intermetallic CaCuAg₂Al₂ (Cmmm); DFT (r2SCAN); nearest neighbours (Cu–Al): 2.50 Å; nearest neighbours (Ag–Al): 2.70 Å; nearest neighbours (Ca–Al): 3.19 Å
Cs₂Li₂HfSe₄ (cesium lithium hafnium selenide) (C222); r2SCAN+rVV10; nearest neighbours (Hf–Se): 2.49 Å; nearest neighbours (Li–Se): 2.62 Å; nearest neighbours (Cs–Se): 3.73 Å
intermetallic Pt₄Cu₃ (C2/m); DFT (r2SCAN); nearest neighbours (Pt–Cu): 2.56 Å
Bi₄As₃ (bismuth arsenide) (R-3m); r2SCAN+rVV10; nearest neighbours (Bi–As): 2.88 Å
C₇H₄N₂F₂ (P-1); r2SCAN+rVV10; nearest neighbours (C–H): 1.08 Å; nearest neighbours (C–N): 1.16 Å; nearest neighbours (C–F): 1.37 Å; nearest neighbours (C–C): 1.39 Å
intermetallic V₆MnRh (Amm2); DFT (r2SCAN); nearest neighbours (V–Mn): 2.52 Å; nearest neighbours (V–V): 2.52 Å; nearest neighbours (V–Rh): 2.55 Å
U₃Ni₃Sb₄ (uranium nickel antimonide) (I-43d); DFT (r2SCAN); nearest neighbours (Ni–Sb): 2.63 Å; nearest neighbours (U–Ni): 2.89 Å
C₁₁H₁₀N₂O₃S (P-1); r2SCAN+rVV10; nearest neighbours (H–N): 1.01 Å; nearest neighbours (C–H): 1.08 Å; nearest neighbours (C–O): 1.23 Å; nearest neighbours (C–N): 1.32 Å; nearest neighbours (C–C): 1.36 Å; nearest neighbours (C–S): 1.76 Å
Fe₂MnGe (iron manganese germanide) (F-43m); DFT (r2SCAN); nearest neighbours (Fe–Ge): 2.54 Å; nearest neighbours (Fe–Mn): 2.54 Å
YNiF₆ (yttrium nickel fluoride) (P-1); r2SCAN+U; nearest neighbours (Ni–F): 1.78 Å; nearest neighbours (Y–F): 2.16 Å
intermetallic HfNiRh₄Zn₂ (P4/mmm); DFT (r2SCAN); nearest neighbours (Ni–Rh): 2.58 Å; nearest neighbours (Rh–Zn): 2.58 Å; nearest neighbours (Hf–Rh): 2.68 Å
YZrIr (Pnma); DFT (r2SCAN); nearest neighbours (Zr–Ir): 2.63 Å; nearest neighbours (Y–Ir): 2.85 Å
Rb₂MgBrCl₃ (Immm); r2SCAN+rVV10; nearest neighbours (Mg–Cl): 2.48 Å; nearest neighbours (Mg–Br): 2.61 Å; nearest neighbours (Rb–Cl): 3.22 Å
intermetallic Sr₃Pt₃Ga₈ (Immm); DFT (r2SCAN); nearest neighbours (Pt–Ga): 2.52 Å; nearest neighbours (Sr–Pt): 3.07 Å; nearest neighbours (Sr–Ga): 3.19 Å
Cs₂TlVOF₅ (I4mm); r2SCAN+U; nearest neighbours (V–O): 1.64 Å; nearest neighbours (V–F): 1.94 Å; nearest neighbours (Tl–F): 2.63 Å; nearest neighbours (Cs–F): 3.19 Å
C₇H₁₆ClNO₄ (P2₁); r2SCAN+rVV10; nearest neighbours (H–O): 0.98 Å; nearest neighbours (H–N): 1.03 Å; nearest neighbours (C–H): 1.09 Å; nearest neighbours (H–Cl): 2.09 Å
CaB5O7F3 (Cmc21); DFT (r2SCAN); nearest neighbours (B–O): 1.36 Å; nearest neighbours (B–F): 1.43 Å; nearest neighbours (Ca–F): 2.28 Å
C₂₆H₂₄Cl₆N₂O₂Pt (P-1); r2SCAN+rVV10; nearest neighbours (H–O): 0.97 Å; nearest neighbours (N–H): 1.04 Å; nearest neighbours (H–C): 1.08 Å; nearest neighbours (N–C): 1.34 Å; nearest neighbours (C–C): 1.36 Å; nearest neighbours (H–Cl): 2.32 Å
CuFe2(PO4)3 (R-3c); r2SCAN+U; nearest neighbours (P–O): 1.51 Å; nearest neighbours (Fe–O): 1.91 Å; nearest neighbours (Cu–O): 2.09 Å
LiCu₂BP₂O₈(OH)₂ (C2/c); r2SCAN+U; nearest neighbours (H–O): 0.97 Å; nearest neighbours (B–O): 1.47 Å; nearest neighbours (P–O): 1.52 Å; nearest neighbours (Cu–O): 1.94 Å; nearest neighbours (Li–O): 2.06 Å
KEuO2 (P63/mmc); DFT (r2SCAN); nearest neighbours (Eu–O): 2.36 Å; nearest neighbours (K–O): 2.82 Å
Fr₂SeBr₄Cl₂ (I4/mmm); r2SCAN+rVV10; nearest neighbours (Se–Cl): 2.43 Å; nearest neighbours (Se–Br): 2.59 Å; nearest neighbours (Fr–Cl): 3.75 Å
Rb2NdSmS4 (P2/m); r2SCAN+rVV10; nearest neighbours (Sm–S): 2.83 Å; nearest neighbours (Nd–S): 2.85 Å; nearest neighbours (Rb–S): 3.31 Å
C14H17BF2N4 (P-1); r2SCAN+rVV10; nearest neighbours (C–H): 1.08 Å; nearest neighbours (N–N): 1.31 Å; nearest neighbours (C–N): 1.35 Å; nearest neighbours (B–F): 1.38 Å
Sr3Ir2Zn3 (Cmcm); DFT (r2SCAN); nearest neighbours (Ir–Zn): 2.51 Å; nearest neighbours (Sr–Zn): 3.03 Å
La₄Ni₃Ge₁₂ (lanthanum nickel germanide) (Pmm2); DFT (r2SCAN); nearest neighbours (Ni–Ge): 2.36 Å; nearest neighbours (Ge–Ge): 2.46 Å; nearest neighbours (La–Ge): 3.13 Å
VWMoMn (F-43m); DFT (r2SCAN); nearest neighbours (V–Mn): 2.65 Å; nearest neighbours (V–Mo): 2.65 Å; nearest neighbours (W–Mo): 2.65 Å
Pb₄Zr₂Sb₂O₁₃ (Imm2); DFT (r2SCAN); nearest neighbours (Sb–O): 1.97 Å; nearest neighbours (Zr–O): 2.05 Å; nearest neighbours (Pb–O): 2.30 Å
Cs₄IO₅ (I4); r2SCAN+rVV10; nearest neighbours (I–O): 1.84 Å; nearest neighbours (Cs–O): 2.94 Å
HgAl₂O₄ (mercury aluminum oxide) (I-4); DFT (r2SCAN); nearest neighbours (Al–O): 1.75 Å; nearest neighbours (Hg–O): 2.28 Å
LuAgS₂ (lutetium silver sulfide) (I4₁/amd); DFT (r2SCAN); nearest neighbours (Lu–S): 2.67 Å; nearest neighbours (Ag–S): 2.69 Å
intermetallic Ag₂ZnBi (P4/mmm); DFT (r2SCAN); nearest neighbours (Ag–Zn): 2.73 Å; nearest neighbours (Ag–Bi): 3.26 Å